Calculated properties

cobalt monosilicide (111) on SmSI(0001) / r2SCAN+rVV10 with HSE06 band edges (remark: this method failed a lab check: a barrier's change between two metals on one substrate; 4f levels left out) / electron barrier 0.45 eV / hole barrier 2.73 eV
tantalum nitride (11-20) [P-6m2] on zinc metagermanate (0001) / r2SCAN+rVV10 with HSE06 band edges (remark: this method failed a lab check: a barrier's change between two metals on one substrate) / electron barrier 0.0857 eV / hole barrier 4.38 eV
zirconium(10-11) on InGaO3(10-10) / r2SCAN+rVV10 with HSE06 band edges (remark: this method failed a lab check: a barrier's change between two metals on one substrate) / electron barrier -0.04 eV / hole barrier 3.33 eV
LaCu2(10-10) on zinc antimonate (101) / r2SCAN+rVV10 with HSE06 band edges (remark: this method failed a lab check: a barrier's change between two metals on one substrate) / electron barrier -0.813 eV / hole barrier 3.63 eV
Pnma NiSi(111) on R-3c InF3(10-14) / r2SCAN+rVV10 with HSE06 band edges (remark: this method failed a lab check: a barrier's change between two metals on one substrate) / electron barrier 0.655 eV / hole barrier 5.78 eV
TiSi(010)/Si(110) interface / HSE06 (remark: an idealized interface; the same calculation in r2SCAN failed its lab check) / electron barrier 0.42 eV / hole barrier 0.73 eV
calcium monosilicide on a Ga2AsSb(001) substrate / r2SCAN with HSE06 band edges (remark: this method failed a lab check: a barrier's change between two contacts on one III–V crystal; this method failed a lab check: a barrier's change between two nitrides or other such compounds on Si or Ge) / electron barrier -0.13 eV / hole barrier 0.55 eV
gold(111) on xenon(111) / r2SCAN+rVV10 with HSE06 band edges (remark: this method failed a lab check: a barrier's change between two metals on one substrate) / electron barrier 3.62 eV / hole barrier 3.35 eV
EuSi2 on GaSb(110) / r2SCAN with HSE06 band edges (remark: this method failed a lab check: a barrier's change between two contacts on one III–V crystal; this method failed a lab check: a barrier's change between two nitrides or other such compounds on Si or Ge) / electron barrier 0.391 eV / hole barrier 0.147 eV
rhodium ditelluride on a β-Ga2O3(100) substrate / r2SCAN with HSE06 band edges (remark: this method failed its lab check) / electron barrier 1.54 eV / hole barrier 2.65 eV
amorphous B0.6Be0.4O1.3 on 4H-SiC / r2SCAN with hybrid band edges (remark: a learned potential made the glass; this method failed a lab check: barrier for electrons) / electron barrier 2.271 eV
TiPt3 on a silicon(111) substrate / r2SCAN with HSE06 band edges (remark: this method failed its lab check) / electron barrier 0.84 eV / hole barrier 0.28 eV